Simulation summary

r2SCAN+rVV10 gives Sn$_2$BiTe (R-3m) a magnetic moment of 0.00 μB per formula unit. DFT-r2SCAN predicts that Hf$_3$InO (Cmcm) has a total magnetic moment of 0.00 μB/formula unit. DFT-r2SCAN predicts that LaMg$_{11}$Hg (C2/m) has a magnetic moment per formula unit of 0.00 μB. DFT-r2SCAN gives LaTaTcO6 (P1) a magnetic moment of 0.00 μB/formula unit.